CsPuSn2Br8 [P-1]
functional: r²SCAN+rVV10
conduction-band effective mass: 28.00 m₀

MgSnPAs [Cc]
functional: MS-B86bl
conduction-band effective mass: 0.12 m₀

Zn(NH3)2Se4 [P21]
functional: r²SCAN+rVV10
conduction-band effective mass: 0.60 m₀

Na3NiPd3O8 [C2/m]
functional: r²SCAN+U
conduction-band effective mass: 1.40 m₀

CsRbLi2Hg2S4 [Cmm2]
functional: r²SCAN
conduction-band effective mass: 0.58 m₀

Ca2Mg5Si8O22F2 [C2/m]
functional: r²SCAN
conduction-band effective mass: 0.48 m₀

Mo3SSe5 [Cm]
functional: r²SCAN+D3(BJ)
remark: doubtful
conduction-band effective mass: 0.62 m₀

Rb2NaBiCl6 [P21/c]
functional: r²SCAN+rVV10
conduction-band effective mass: 0.99 m₀